First-principles data

We ran DFT-r2SCAN on Zr2SbN (P63/mmc) and found that its magnetic moment is 0.00 μB per formula unit. When β-MnO2 (P42/mnm) is calculated with LDA+U, the total magnetic moment per formula unit is 0.00 μB. We ran DFT-r2SCAN on Cu₂MgSiTe₄ (I-42m) and found that its total spin moment is 0.00 μB per formula unit. When Hf2MnCo (Fm-3m) is calculated with DFT-r2SCAN, the net moment is 0.00 μB/formula unit. When SSeTe₂V₂ (R3m) is calculated with HLE17 (remark: another spin order may be lower), the total spin moment per formula unit is 2.8 μB. When B₄Cl₂HfZr₂ (P-3m1) is calculated with optB86b-vdW, the total spin moment is 0.00 μB/formula unit. We ran DFT-PBEsol on Ta₅PtC₄ (tantalum platinum carbide) (P6₃/mmc) and found that its total spin moment per formula unit is 0.00 μB. We ran DFT-r2SCAN on AgO₄S (I-4) and found that its net magnetic moment is 0.00 μB/formula unit. We ran DFT-r2SCAN on kesterite-type Cu₂MgSe₄Sn and found that its net magnetic moment is 0.00 μB/formula unit. When InBi2Te (R-3m) is calculated with r²SCAN+rVV10, the magnetic moment is 0.00 μB per formula unit. When BaSn3 (I4/mmm) is calculated with DFT-r2SCAN, the total magnetic moment is 0.00 μB per formula unit. When In₂Te₃ (indium telluride) (P-3m1) is calculated with HSE06+D3, the total magnetic moment per formula unit is 0.00 μB. We ran DFT-r2SCAN on Ba₃CaH₇ (barium calcium hydride) (Cmcm) and found that its net magnetic moment is 0.00 μB per formula unit. We ran DFT-r2SCAN on GdRhAs (Pnma) and found that its total spin moment per formula unit is 0.00 μB. We ran DFT-r2SCAN on 6H-Ba₃NiO₉Ru₂ and found that its total magnetic moment is 0.00 μB/formula unit. When intermetallic Mg₅GaSn (C2/m) is calculated with DFT-r2SCAN, the magnetic moment is 0.00 μB per formula unit. We ran r²SCAN0 on NaLi(BF4)2 (P-4n2) and found that its total spin moment is 0.00 μB per formula unit. When Cs3VO(CO3)(O2)2 (Cm) is calculated with DFT-r2SCAN, the magnetic moment is 0.00 μB per formula unit. We ran DFT-r2SCAN on Y₂BiO₂ (yttrium bismuth oxide) (I4/mmm) and found that its magnetic moment is 0.00 μB per formula unit. When VRuPt2 (P4/mmm) is calculated with rev-vdW-DF2+SOC, the magnetic moment is 0.23 μB/formula unit. We ran r²SCAN+D3(BJ) on 1T-CCl₂Gd₂ (remark: other calculations of this phase find no net moment) and found that its magnetic moment is 14.0 μB per formula unit. We ran AM05+U on Ba2EuCaMg2 (I4/mmm) (remark: not the ground state) and found that its magnetic moment per formula unit is 7.69 μB. When intermetallic Cs₅AuSn₄ (P2₁) is calculated with DFT-r2SCAN, the total magnetic moment is 0.00 μB/formula unit. When USbBi (P4/nmm) is calculated with HISS, the net moment per formula unit is 0.00 μB. We ran DFT-r2SCAN on Li₃MnNi₂O₆ (lithium manganese nickel oxide) (C2/m) (remark: other calculations of this phase find no net moment) and found that its magnetic moment per formula unit is 6.0 μB. When ReFeB₂ (rhenium iron boride) (Amm2) is calculated with HSEsol (remark: another spin order may be lower), the total magnetic moment is 3.01 μB per formula unit. When TaMoO₄ (tantalum molybdenum oxide) (P-1) is calculated with r²SCANh, the total magnetic moment per formula unit is 0.00 μB. We ran r²SCAN+rVV10 on Pb₂V₂O₇ (lead vanadium oxide) (C2/c) and found that its net moment is 0.00 μB/formula unit. We ran DFT (LDA) on intermetallic Fe₄Pd₆ZnAg (I4/mmm) (remark: another spin order may be lower) and found that its net moment per formula unit is 13.28 μB. When MnZrO₃ (manganese zirconium oxide) (R-3) is calculated with DFT-PBEsol, the total spin moment is 0.00 μB per formula unit. We ran DFT-r2SCAN on intermetallic WMnIr₂ (Pmm2) and found that its total spin moment is 0.00 μB/formula unit. When AsSSc (Pnma) is calculated with DFT-r2SCAN, the magnetic moment per formula unit is 0.00 μB.